DFT results

When HfTiMoCo (F-43m) is calculated with MACE-MPA-0 (machine-learned potential), the conventional cell volume (16 atoms) is 250.4 Å³.